Simulation summary

Crystal & Space group & Method & Result \\
\hline
C54 titanium digermanide & Fddd & PET-OMAD-S (machine-learned potential) & unit-cell volume (24 atoms) 371.6 Å³ \\
CuC$_{2}$S$_{2}$ & C2/m & r2SCAN+rVV10 & unit-cell volume 439.2 Å³; number of atoms in the cell 30; volume per atom 14.64 Å³ \\